Ni2Nb3Si (space group Fd-3m) by DFT (r2SCAN) => Nb 4d PDOS at E_F (states/eV/Nb atom) 0.93, Ni 3d PDOS at E_F (states/eV/Ni atom) 0.60, Si 3p PDOS at E_F (states/eV/Si atom) 0.11
β-Ga2O3/β-Al1.5In0.5O3 on β-Al0.5Ga1.5O3(001) by a dielectric-dependent hybrid with spin–orbit coupling => E_c(β-Al1.5In0.5O3) - E_c(β-Ga2O3) 0.784 eV, computed bandgap of β-Ga2O3 5.15 eV, computed bandgap of β-Al1.5In0.5O3 6.14 eV
PdSc4Ge3 (space group Pmm2) by DFT (r2SCAN) => main component V_zz of the EFG tensor at Pd 8.26 ×10²¹ V/m², η of the EFG at Pd 0.66, Pd quadrupolar coupling constant C_Q (absolute value) 132 MHz, highest nuclear quadrupole resonance frequency of palladium 36.9 MHz
BeGeN2 (space group Pna2_1), (100) surface plane, outermost layer BeGeN2, subsurface BeGeN2, from the bulk band edges by hybrid DFT (HSE06) => surface IP 6.62 eV
PuLi2Se3 (space group C2/m) by DFT (r2SCAN) => formation energy from the elements -1.53 eV/atom
GaAs3O9 (space group Cc) by DFT (r2SCAN) (remark: without LO-TO splitting) => highest Γ-point phonon frequency 1017 cm^-1
AuCu6Pd (space group P-6m2) by DFT (r2SCAN) => interband imaginary permittivity ε″ at 3 eV 8.6, interband imaginary permittivity ε″ at 5 eV 5.2
InAl4N5 (space group R-3m) by DFT (PBEsol) => cell volume per atom 9.1 Å³/atom
Ru2BaO6 (space group P-31m), evaluated at temperature T = 300 K by DFT (r2SCAN) => median speed of heat-carrying phonons along the lowest-κ direction 1.7 km/s, median lifetime of the phonons responsible for heat conduction along the hardest heat-flow direction 11 ps
NdSiSe3 (space group P2_1/c) by r2SCAN+rVV10 => density 5.39 g/cm³, signed distance to the hull of all other phases (positive above) -32 meV atom⁻¹
C16H12HgN6O4 (space group P-1) by r2SCAN+rVV10 => cell volume per atom 10.4 Å³/atom
Sn3Zn3Cu6Se4S8 (space group Cm), (20-1) surface plane, outermost layer Cu4Se3S (out of Cu6Se4S2), subsurface Zn3Sn3S6, from the bulk band edges by DFT (r2SCAN) => surface electron affinity 5.22 eV
PtMn7 (space group P4/mmm) by DFT (PBEsol) (remark: not the ground state; doubtful) => cell volume per atom 11.4 Å³/atom
PdSe2Br6 (space group P-1) by r2SCAN+rVV10 => computed VBM–CBM gap 1.40 eV
HfSeS (space group P3m1), superlattice, 3/3 stacking by rev-vdW-DF2 => lattice thermal conductivity at 300 K, averaged over x, y and z 7.725 W/(m·K), κ_L (⊥ c, 300 K) 10.99 W/(m·K), lattice contribution to the c-axis thermal conductivity at 300 K 1.193 W/(m·K), lattice thermal conductivity (κ_xx + κ_yy + κ_zz)/3 at 300 K with one isotope per element 7.800 W/(m·K)
Bi3La6As2Se (space group C2/m) by r2SCAN+rVV10 => g(E_F) 0.24 per eV per atom